Formula  Space group  Functional  Isochoric heat capacity (50 K) [J/(mol K)]  Isochoric heat capacity (100 K) [J/(mol K)]  Isochoric heat capacity (200 K) [J/(mol K)]  Isochoric heat capacity (298 K) [J/(mol K)]  Isochoric heat capacity (600 K) [J/(mol K)]  Isochoric heat capacity (1000 K) [J/(mol K)]
ordered Hg$_{0.5}$Cd$_{0.5}$S  Pna2$_{1}$  r²SCAN+rVV10  20.0  31.6  43.0  46.6  49.0  49.6